Calculated properties

Formula, Symmetry, Theory, Remark, Electro-optic coefficient r11 [pm/V], Electro-optic coefficient r62 [pm/V], Electro-optic coefficient r33 [pm/V], Electro-optic coefficient r21 [pm/V], Electro-optic coefficient r42 [pm/V], Electro-optic coefficient r31 [pm/V]
Bi4V2O11, "Cm, monoclinic", r2SCAN meta-GGA, signs depend on the cell's orientation, -9.54, -7.08, 6.96, -5.98, 5.49, -2.13